First-principles data

HSE predicts that H in an interstitial position next to a Ti monovacancy in rutile TiO₂ (remark: sensitive to the host's soft mode; the host may rearrange around v_Ti–H_i(+1); the host may rearrange around v_Ti–H_i(0)) has a metastable (+/0) defect level above the top of the valence band of 1.27 eV and a metastable (+/0) defect level below the bottom of the conduction band of 2.11 eV. r2SCAN+rVV10 gives Hf₃ZrSe₅Te₃ (P3m1) (at the lattice parameters of Hf₃TiSe₅Te₃) (remark: without LO-TO splitting) a top zone-centre optical mode of 255 cm⁻¹. r2SCAN+rVV10 gives the potassium holmium neptunium sulfide K₃Ho₃NpS₈ (R-3m) an electron effective mass mn* (density of states) of 7.6 m_0, a conduction band effective density of states Nc at 300 K of 5.2e+20 cm^-3, an energy separation to the next conduction band of the same spin of 0.04 eV, a valence-band hole effective mass of 9.2 m_0, a valence band DOS mass of 6.7 m_0 and a valence-band effective DOS at 300 K of 4.3e+20 cm^-3. r2SCAN+rVV10 predicts that monoclinic CuAl(10-1)/cubic KMgF₃(100), coincidence cell 2 has a shortest film–substrate distance of 1.86 angstrom and an interface dipole of 3.42 eV. r2SCAN+U+rVV10 predicts that the iron tin chloride Fe₂SnCl₈ (C2/m) has an electron effective mass mn* (density of states) of 11 m_0, a conduction band effective density of states Nc at 300 K of 9e+20 cm^-3, an energy separation to the next conduction band of the same spin of 0.13 eV, a valence-band hole effective mass of 3.3 m_0, a valence band DOS mass of 4.3 m_0 and a valence-band effective DOS at 300 K of 2.2e+20 cm^-3. r²SCAN predicts that Zr3O (R32) has a mean coefficient of linear thermal expansion at 100 K of 3.7 ppm/°C, a mean coefficient of linear thermal expansion at 200 K of 6.1 ppm/°C, a mean coefficient of linear thermal expansion at 300 K of 7.1 ppm/°C, a mean coefficient of linear thermal expansion at 400 K of 7.6 ppm/°C, a mean coefficient of linear thermal expansion at 500 K of 7.8 ppm/°C and a mean coefficient of linear thermal expansion at 700 K of 8.1 ppm/°C. HSE predicts that a Br-for-Se substitution in Mg₆Se₅S (C2/m) (Wyckoff position 4g (0, 0.33, 0)) (remark: further charges may be stable) has a (+/0) defect level above the top of the valence band of 2.76 eV and a (+/0) defect level below the bottom of the conduction band of 0.01 eV. HSE gives the cadmium mercury zinc selenide CdHgZn₂Se₄ (P-42m) (+3% [110]/[001] shear strain) a calculated minimum direct energy gap of 1.265 eV, a strain energy per atom of 2.207 meV per atom and a shear stress component of 0.906 GPa. r²SCAN gives α-TeO₂ (100) (P4₁2₁2) (Te termination above O) a Δz of surface Te (positive away from the slab center) of -0.17 angstrom. r²SCAN predicts that Hf9W4Ni (P63/mmc) has a single-crystal elastic constant C11 of 227 GPa, a single-crystal elastic constant C12 of 106 GPa, a single-crystal elastic constant C13 of 117 GPa, a single-crystal elastic constant C33 of 254 GPa and a single-crystal elastic constant C44 of 62.8 GPa. r²SCAN predicts that SrRh2Sb2 (I4/mmm) has an imaginary part of the interband dielectric function at 0.5 eV of 45, an imaginary part of the interband dielectric function at 0.75 eV of 29, an imaginary part of the interband dielectric function at 1 eV of 16, an imaginary part of the interband dielectric function at 1.25 eV of 14, an imaginary part of the interband dielectric function at 1.5 eV of 14 and an imaginary part of the interband dielectric function at 2 eV of 14. r²SCAN predicts that CsKH₂O₂ (P1) has a highest Γ-point phonon frequency of the simulation cell of 3595 cm⁻¹. HSE06+SOC gives holes in Cu2GeS3 (Imm2) a Seebeck coefficient at 300 K and a carrier concentration of 1e+18 cm⁻³ of 531 μV K⁻¹, a Seebeck coefficient at 300 K and a carrier concentration of 1e+19 cm⁻³ of 335 μV K⁻¹, a Seebeck coefficient at 300 K and a carrier concentration of 1e+20 cm⁻³ of 154 μV K⁻¹ and a Seebeck coefficient at 300 K and a carrier concentration of 1e+21 cm⁻³ of 31 μV K⁻¹. LDA gives Y₂H₂ClI₃ (P3m1) a directional harmonic mean hole mass ⟨1/mh*⟩⁻¹ of 1.192 m_0. r2SCAN+rVV10 gives a Pb-for-Al substitution (next to 3 C) in Al₆C₃N₂ (R-3m) (1-in-18 replacement) a substitution energy E_sub of 5.45 eV. r²SCAN gives a Pt₃Ir gate electrode on a-Al₂O₃ (remark: a learned potential made the glass) a work function of the metal surface exposed by separating the interface of 5.37 eV and a W_sep (unrelaxed) of 1.19 J/m^2. r²SCAN predicts that Ba₂Pd₆GaBi intermetallic (C2/m) has a density of states at the Fermi level of 0.46 per eV per atom. r²SCAN predicts that the calcium gold germanide CaAu₁₁Ge (C2/m) has a real part of the dielectric function at 633 nm of -11 and an ε″(633 nm) of 13. r2SCAN+SOC predicts that hole carriers in zinc beryllium telluride Zn₃BeTe₄ (P-43m) has a maximum power factor per unit relaxation time (PF/τ) at 300 K of 6.0 ×10¹⁰ W/(m K² s), a maximum power factor per unit relaxation time (PF/τ) at 600 K of 17 ×10¹⁰ W/(m K² s) and a maximum power factor per unit relaxation time (PF/τ) at 900 K of 33 ×10¹⁰ W/(m K² s). r2SCAN+SOC gives Cu₂Ga₂Te₃Se (C2) (remark: The undoped crystal's own electrons and holes change the coefficient by 10 μV/K or more up to 10¹⁹ per cm³ at 900 K, and the second set's often at heavier doping and lower temperature too. Those values hang on the gap, and on giving electrons and holes the same relaxation time. r2SCAN usually makes a gap too narrow. HSE06 gives these bands a gap of 1.19 eV) a Seebeck coefficient α (undoped, direction of maximum σ, T = 300 K) of -753 μV K⁻¹, a Seebeck coefficient α (undoped, direction of maximum σ, T = 600 K) of -376 μV K⁻¹, a Seebeck coefficient α (undoped, direction of maximum σ, T = 900 K) of -252 μV K⁻¹, an undoped Seebeck coefficient along the second-best conducting direction at 300 K of -692 μV K⁻¹, an undoped Seebeck coefficient along the second-best conducting direction at 600 K of -336 μV K⁻¹ and an undoped Seebeck coefficient along the second-best conducting direction at 900 K of -224 μV K⁻¹. WC predicts that PtMgIn intermetallic (F-43m) (remark: doubtful: it includes the strain energy of another functional's geometry) has an E_mix (ref. PtIn₂ and PtMg₂, both Fm-3m) of -50.09 meV per atom. r2SCAN+rVV10 shifted to the HSE06 gap gives C₁₂H₈CuN₈NiO₄ (C2/c) a refractive index at 589 nm in a direction 47° from the a axis of 1.53, a refractive index at 31° from [001] at a wavelength of 589 nm of 1.82 and a nb(589 nm) of 1.91. r2SCAN with HSE06 band edges gives Hg vacancy in HgBeS2 (I-42d) (in the growth that favours it most) (remark: further charges may be stable) an E_form (EF at midgap) of 1.03 eV. r²SCAN predicts that LaRhIrGa₂ intermetallic (P4/nmm) has an avg. Bader vol. (La) of 20.8 Å3, an avg. Bader vol. (Rh) of 19.9 Å3, an avg. Bader vol. (Ir) of 25.5 Å3 and an avg. Bader vol. (Ga) of 14.1 Å3. GGA-PBEsol gives YAlSn (P-6m2) a frequency of the lowest Γ-point optical mode (negative values denote imaginary frequencies) of -47.73 cm⁻¹. r²SCAN predicts that CoSn3 (Cmce) has a crystallographic density Dx of 8.16 g cm⁻³. r²SCAN gives the (0001) facet of yttrium silver silicide YAgSi (P-62m) (Ag₃Si₂ termination above Y₃Si) a WF of 4.80 eV. r2SCAN+rVV10 predicts that Co2Te (Cmcm) has a bulk modulus B0 of 40 GPa. GGA-PBEsol predicts that Ta4V6PbSi (P-3m1) (on the lattice of Ta4V6GeSi) has a mean density of states in a window of roughly ±0.4 eV centred on EF of 0.965 states/eV per atom. HSE gives Co2(PO4)(OH) (Pnnm) a calculated bandgap energy of 4.34 eV. r2SCAN+rVV10 predicts that Sr2ZnBiP (P21/m) (at 300 K) has a phonon frequency below which 50% of the heat is carried for a grain size of 100 nm of 42 cm⁻¹ and a phonon frequency below which 90% of the heat is carried for a grain size of 100 nm of 110 cm⁻¹. r2SCAN+rVV10 with HSE06 band edges predicts that tetragonal SrZnF₄(001) with a tetragonal SrMoO₄(001) overlayer has a valence band lineup (SrMoO₄ measured from SrZnF₄) of 1.60 eV and a conduction band lineup (SrMoO₄ measured from SrZnF₄) of -0.878 eV.